[MS-B86bl] tetragonal Ca6CTeCl6 [P4/mmm]: cell volume = 393.3 Å³, number of formula units Z = 1
[MACE-MPA-0 (machine-learned potential)] hexagonal scandium nitride [P6_3/mmc]: cell volume (4 atoms) = 53.54 Å³